DFT results

formula; space group; system; method; remark; result
Pb6 S5 Se1; C2/m; -; hybrid DFT (HSE06); doubtful; electron band mass 0.17 m0
Br8 Cs1 Ga2 Tl1; R-3; -; r²SCAN+rVV10; -; "EFG tensor eigenvalue V_zz for Cs -3.57 ×10²¹ V/m²; η of the EFG at Cs 0.00; Cs NQCC (absolute value) 0.296 MHz; highest-frequency Cs NQR line 0.063 MHz; EFG tensor eigenvalue V_zz for Tl -0.028 ×10²¹ V/m²; η of the EFG at Tl 0.00"
rhombohedral RbSmO2(10-14)/orthorhombic Cs2S3(110) interface; -; -; r²SCAN+rVV10; -; "ideal work of separation (W_sep) 0.25 J m-2; d_min (film–substrate) 2.96 angstrom; interface dipole (ID) -0.15 eV"
Nb1 Ta2 W1; P4/mmm; -; DFT (r2SCAN); -; "C11 300 GPa; C12 195 GPa; C13 173 GPa; C33 316 GPa; C44 52.1 GPa; C66 74.7 GPa"
Bi1 Ca4 O1 Sb1; I4mm; p-type conduction; HSE06+SOC; -; "maximum S²σ/τ at 300 K 4.1 ×10¹⁰ W/(m K² s); maximum S²σ/τ at 600 K 12 ×10¹⁰ W/(m K² s); maximum S²σ/τ at 900 K 21 ×10¹⁰ W/(m K² s)"
monoclinic cobalt diarsenide; -; -; PBEsol+DMFT; -; "largest local d moment surviving at long times in the paramagnet 0.000 μ_B; largest instantaneous d-electron local moment 1.349 μ_B"
I1 Nb1 O2; Pnma; -; hybrid DFT (HSE06); -; computed monolayer band gap 1.73 eV
hexagonal AlN(0001)A/monoclinic MnPS3(001) interface, lattice match 2; -; -; r²SCAN+rVV10; -; "ideal work of separation (W_sep) 0.979 J m-2; d_min (film–substrate) 1.62 angstrom; interface dipole (ID) 0.705 eV"
Br6 In1 Mn1 Tl1; P-31c; -; hybrid DFT (HSE06); -; computed band gap E_g 3.00 eV
Cs1 F12 Rb2 V3; P-1; -; r²SCAN+U; -; μ_0M_s 0.23 T
Lu1 Se2 Tl1; R-3m; -; r²SCAN and r²SCAN+rVV10; -; highest polar LO phonon frequency 201 cm-1
m-zirconia; -; pair made of a germanium atom occupying a zirconium lattice site and a chlorine atom occupying an oxygen lattice site; hybrid DFT (HSE06); "Cl_O–Ge_Zr(+5) may not be converged; the host may rearrange around Cl_O–Ge_Zr(+5); the host may rearrange around Cl_O(+3)"; binding energy of the complex for Fermi level at the host's own trapped hole's level (> 0 is attractive) 1.05 eV
Ge4 Ni3 Sr2 Zn1; P-4m2; -; DFT (r2SCAN); -; "Im ε_inter at ħω = 0.5 eV 57; Im ε_inter at ħω = 0.75 eV 38; Im ε_inter at ħω = 1 eV 30; Im ε_inter at ħω = 1.25 eV 20; Im ε_inter at ħω = 1.5 eV 15; Im ε_inter at ħω = 2 eV 9.6"
Co1 Cr2 Ir1; P4/mmm; -; DFT (r2SCAN); -; "EFG tensor eigenvalue V_zz for Cr 1.72 ×10²¹ V/m²; η of the EFG at Cr 0.87; Cr NQCC (absolute value) 6.24 MHz; highest-frequency Cr NQR line 3.50 MHz; EFG tensor eigenvalue V_zz for Co 4.37 ×10²¹ V/m²"
Al2 Au2 S1 Se3; P1; -; DFT-PBEsol; -; electron band mass 0.19 m0
CoN; F-43m; -; DFT (r2SCAN); -; DOS at the Fermi level 0.47 per eV per atom